[HSE06 + spin-orbit coupling] F2OSn2 (space group C2/m), holes in the valence band: Seebeck coefficient at 600 K (doping 1e+18 per cm³) = 692 μV/K, Seebeck coefficient at 600 K (doping 1e+19 per cm³) = 493 μV/K, Seebeck coefficient at 600 K (doping 1e+20 per cm³) = 296 μV/K, Seebeck coefficient at 600 K (doping 1e+21 per cm³) = 112 μV/K
[r²SCAN + spin-orbit coupling] Nb2O10TiU (space group Fddd), holes in the valence band (remark: The holes are so heavy that they may hop rather than move in bands, which the calculation assumes): Seebeck coefficient at 600 K (doping 1e+18 per cm³) = 823 μV/K, Seebeck coefficient at 600 K (doping 1e+19 per cm³) = 625 μV/K, Seebeck coefficient at 600 K (doping 1e+20 per cm³) = 427 μV/K, Seebeck coefficient at 600 K (doping 1e+21 per cm³) = 231 μV/K
[HSE06 + spin-orbit coupling] lithium aluminum chloride (space group P21/c), n-type conduction: Seebeck coefficient at 600 K (doping 1e+18 per cm³) = -488 μV/K, Seebeck coefficient at 600 K (doping 1e+19 per cm³) = -293 μV/K, Seebeck coefficient at 600 K (doping 1e+20 per cm³) = -121 μV/K
[r²SCAN + spin-orbit coupling] Ba3Bi2O6 (space group P-1), n-type conduction: Seebeck coefficient at 600 K (doping 1e+18 per cm³) = -711 μV/K, Seebeck coefficient at 600 K (doping 1e+19 per cm³) = -512 μV/K, Seebeck coefficient at 600 K (doping 1e+20 per cm³) = -314 μV/K, Seebeck coefficient at 600 K (doping 1e+21 per cm³) = -116 μV/K
[HSE06 + spin-orbit coupling] 2H-aluminium phosphide, holes in the valence band: Seebeck coefficient at 600 K (doping 1e+18 per cm³) = 636 μV/K, Seebeck coefficient at 600 K (doping 1e+19 per cm³) = 439 μV/K, Seebeck coefficient at 600 K (doping 1e+20 per cm³) = 248 μV/K, Seebeck coefficient at 600 K (doping 1e+21 per cm³) = 99 μV/K
[r²SCAN + spin-orbit coupling] bismuth diselenide (space group C2/m), holes in the valence band (remark: The undoped crystal's own electrons and holes change the coefficient by 10 μV/K or more up to 10¹⁹ per cm³ at 600 K and up to 10²⁰ at 900 K, and the second set's often at heavier doping and lower temperature too. Those values, of which some even have their sign reversed, hang on the gap, and on giving electrons and holes the same relaxation time. r2SCAN usually makes a gap too narrow. HSE06 gives these bands a gap of 0.45 eV): Seebeck coefficient at 600 K (doping 1e+18 per cm³) = 19 μV/K, Seebeck coefficient at 600 K (doping 1e+19 per cm³) = 373 μV/K, Seebeck coefficient at 600 K (doping 1e+20 per cm³) = 260 μV/K, Seebeck coefficient at 600 K (doping 1e+21 per cm³) = 99 μV/K
[r²SCAN + spin-orbit coupling] BaBiFSe2 (space group P4/nmm), holes in the valence band (remark: The undoped crystal's own electrons and holes change the coefficient by 10 μV/K or more up to 10¹⁹ per cm³ at 600 K and up to 10²⁰ at 900 K, and the second set's often at heavier doping and lower temperature too. Those values, of which some even have their sign reversed, hang on the gap, and on giving electrons and holes the same relaxation time. r2SCAN usually makes a gap too narrow. HSE06 gives these bands a gap of 0.54 eV): Seebeck coefficient at 600 K (doping 1e+18 per cm³) = -261 μV/K, Seebeck coefficient at 600 K (doping 1e+19 per cm³) = 171 μV/K, Seebeck coefficient at 600 K (doping 1e+20 per cm³) = 266 μV/K, Seebeck coefficient at 600 K (doping 1e+21 per cm³) = 120 μV/K
[HSE06 + spin-orbit coupling] zinc difluoride (space group Pbcn), holes in the valence band: Seebeck coefficient at 600 K (doping 1e+18 per cm³) = 917 μV/K, Seebeck coefficient at 600 K (doping 1e+19 per cm³) = 719 μV/K, Seebeck coefficient at 600 K (doping 1e+20 per cm³) = 520 μV/K, Seebeck coefficient at 600 K (doping 1e+21 per cm³) = 321 μV/K